First-principles data

At the PBEsol level, tetragonal CuCa₂ in I4/mmm shows a compression modulus of 29 GPa.